formula & space group & theory & tuned short-range exact-exchange admixture [%] & position variance ⟨r²⟩ − ⟨r⟩² of the tuning Wannier function [Å²] \\
\hline
monoclinic ordered RbCd$_{0.5}$Zn$_{0.5}$HTe & P2$_1$/m, monoclinic & an optimally tuned hybrid (PBE-based) & 34.9 & 3.32 \\